Calculated properties

revTPSS gives CuMgPdSc [F4̄3m] a cell volume of 261.4 Å³ and a number of atoms in the cell of 16.
vdW-DF-C09 predicts that AlLaNb₂O₈ [Cm] has a cell volume (Z = 2) of 342.2 Å³ and a volume per atom of 14.26 Å³.